A lithium monovacancy (V<sub>Li</sub>) in tetragonal LiScO<sub>2</sub> (I4<sub>1</sub>/amd, tetragonal) was studied in r2SCAN with HSE06 band edges, where its emission width at 300 K (electron capture at charge 0) equals 0.70 eV.

Within r2SCAN+U, rhombohedral SrMo(BO<sub>3</sub>)<sub>2</sub> (R-3, rhombohedral) is found to have an electrons per atom (filled shells, Mo 4d) of 3.7, a band centre from the valence band top (filled shells, Mo 4d) of -3.65 eV, an electrons per atom (filled shells, B 2p) of 1.0, a band centre from the valence band top (filled shells, B 2p) of -5.60 eV, an electrons per atom (filled shells, O 2p) of 5.0 and a band centre from the valence band top (filled shells, O 2p) of -3.93 eV.